When Y2TiIr4P3 (P-4m2) is calculated with r2SCAN meta-GGA, the absorption cross section per unit volume of a small sphere in water from 400 to 700 nm is 8.3 μm²/μm³ and the absorption cross section per unit volume of a small sphere in water from 700 to 1350 nm is 5.2 μm²/μm³.

When Pb2CdNSb (P4/mmm) is calculated with DFT (PBEsol), the D(E) averaged from about 0.2 eV below to about 0.2 eV above EF is 0.300 states/eV per atom.

We ran HSE06 hybrid DFT on AlN (F-43m) and found that its calculated bandgap energy is 4.55 eV. In experiments on AlN (F-43m), the band gap is 5.34 eV (zinc blende, indirect).

When iron-cobalt-boron-carbon metallic glass (50 at.% Fe, 31 at.% Co, 13 at.% B and 6 at.% C) is calculated with r2SCAN meta-GGA (remark: a learned potential made the glass), the cv (harmonic, 500 K) is 0.488 J/g·K and the cv (harmonic, 600 K) is 0.496 J/g·K.